| Crystal | Space group | Functional | Fermi-level DOS projected onto Ag 4d orbitals (per eV per Ag atom) | Fermi-level DOS projected onto Zn 3d orbitals (per eV per Zn atom) |
|---|---|---|---|---|
| orthorhombic Mg$_{3}$Ag$_{2}$Zn$_{9}$ | No. 71 | r²SCAN | 0.043 | 0.006 |